{"compound": "CrLiRb2S4", "space_group": "Fddd, No. 70", "method": "r2SCAN+rVV10", "E_f [eV atom⁻¹]": -1.1}
{"compound": "Fe8NiRh7", "space_group": "Pm-3m, No. 221", "method": "r2SCAN meta-GGA", "E_f [eV atom⁻¹]": -0.2}
{"compound": "CsNaO3Ti", "space_group": "Cmcm, No. 63", "system": "holes", "method": "HSE06+SOC", "300 K Seebeck coefficient when doped to 1e+18 carriers per cubic centimeter [uV/K]": 719, "300 K Seebeck coefficient when doped to 1e+19 carriers per cubic centimeter [uV/K]": 521, "300 K Seebeck coefficient when doped to 1e+20 carriers per cubic centimeter [uV/K]": 323, "300 K Seebeck coefficient when doped to 1e+21 carriers per cubic centimeter [uV/K]": 123}
{"compound": "AgAu5Cd2", "space_group": "I4/mmm, No. 139", "method": "PET-OMAD-S (machine-learned potential)", "elastic stiffness coefficient c44 [GPa]": 29.42, "maximum zone-centre vibrational frequency of the computational cell [cm^-1]": 158.2, "νH": 0.414, "polycrystalline P-wave velocity [km s⁻¹]": 3.164, "aggregate shear-wave velocity VS [km s⁻¹]": 1.210, "ΘD (elastic) [K]": 157.7}
{"compound": "B1 MgO (100) with an orthorhombic RuSb2 (010) overlayer, fit 2", "method": "r2SCAN+rVV10", "interfacial work of separation [J m⁻²]": 0.373, "shortest distance across the interface [Å]": 3.15, "interface dipole (ID) [eV]": 0.354}
{"compound": "Au4SbSn", "space_group": "P1, No. 1", "method": "r2SCAN meta-GGA", "CIE L*": 86, "redness (a*)": 0.00, "CIELAB b*": -1, "CIELAB chroma": 1}
{"compound": "LaPtSi", "space_group": "I41md, No. 109", "system": "-1.5% equibiaxial strain in (001), other strain components zero", "method": "DFT (PBEsol)", "lowest zone-center optical phonon frequency (negative if imaginary) [cm^-1]": 72.97}
{"compound": "MgZr2", "space_group": "I4/mmm, No. 139", "method": "r2SCAN meta-GGA", "spectral width of the hyperbolic regime [eV]": 0.00, "interband ε2 averaged over 800–2500 nm": 38}
{"compound": "SrZnF5", "space_group": "C2/c", "method": "r2SCAN meta-GGA", "ΘD (elastic) [K]": 302.9}
{"compound": "HgHo2O4", "space_group": "C2/m, No. 12", "method": "r2SCAN meta-GGA", "remark": "4f levels left out", "energy above the ground-state hull [meV per atom]": 0.0, "mass density [g/cm³]": 9.71, "formation energy with SOC [eV atom⁻¹]": -2.941}
{"compound": "In3Rh2Ru", "space_group": "I4/mmm, No. 139", "system": "(001) biaxial strain, ε = +0.75%", "method": "r2SCAN meta-GGA", "atomic volume [Å3/atom]": 17}
{"compound": "Bi3Sn", "space_group": "Pmm2, No. 25", "method": "r2SCAN+rVV10", "volume-normalized absorption cross section of a small nanosphere in water (400–700 nm) [μm²/μm³]": 6.4, "volume-normalized absorption cross section of a small nanosphere in water (700–1350 nm) [μm²/μm³]": 1.7}
{"compound": "LaNb2Al4", "space_group": "I4/mmm", "method": "r2SCAN meta-GGA", "ρph(300 K) in the ab plane [μΩ cm]": 87.67, "300 K lattice-scattering resistivity along c [μΩ cm]": 51.06, "λ": 0.936, "electron MFP at 300 K [nm]": 2.391}
{"compound": "CsHO4RaSi", "space_group": "P21, No. 4", "method": "r2SCAN meta-GGA", "Vzz(Cs) [×10²¹ V/m²]": -8.93, "Cs-site field-gradient asymmetry parameter": 0.45, "magnitude of e²qQ/h at the Cs site [MHz]": 0.740, "highest Cs NQR frequency [MHz]": 0.155, "Vzz(Ra) [×10²¹ V/m²]": -33.7, "Ra-site field-gradient asymmetry parameter": 0.55}
{"compound": "Ni2O5Sr3", "space_group": "Immm, No. 71", "method": "r2SCAN+U+rVV10", "atomic volume [Å3/atom]": 13}
{"compound": "Fr4NpF10", "space_group": "I4/m", "method": "r2SCAN meta-GGA", "computed energy gap [eV]": 0.5}
{"compound": "Al2Pd8Pt", "space_group": "C2/m, No. 12", "method": "r2SCAN meta-GGA", "Fermi-level DOS including spin-orbit effects [per eV per atom]": 0.74}
{"compound": "zinc-blende BN (110) with an orthorhombic Zr2Se (010) overlayer", "method": "r2SCAN+rVV10", "shortest distance across the interface [Å]": 2.25, "interface dipole (ID) [eV]": -1.37}
{"compound": "NaSmP2S6", "space_group": "P21/c", "method": "BLYP", "E_f [eV atom⁻¹]": -0.9}
{"compound": "Ce2H9La2", "space_group": "I4/mmm, No. 139", "method": "r2SCAN meta-GGA", "E_f [eV atom⁻¹]": -0.7}
{"compound": "As2GaIn", "space_group": "Cm, No. 8", "method": "r2SCAN meta-GGA", "lowest zone-center optical phonon frequency (negative if imaginary) [cm^-1]": 43.43}
{"compound": "Br6NaRe", "space_group": "C2/m, No. 12", "method": "r2SCAN+rVV10", "mean Bader effective charge QB of Na [e]": 0.87, "mean Bader effective charge QB of Re [e]": 1.58, "mean Bader effective charge QB of Br [e]": -0.41}
{"compound": "Cs4IrS4", "space_group": "C2/m, No. 12", "system": "uniaxial strain ∥ [100]: -1.5%", "method": "r2SCAN meta-GGA", "remark": "not the ground state", "atomic volume [Å3/atom]": 36}
{"compound": "L12 Ir3Ta", "space_group": "Pm-3m, No. 221", "system": "under an applied pressure of 8 GPa", "method": "rSCAN", "computed energy gap [eV]": 0.0}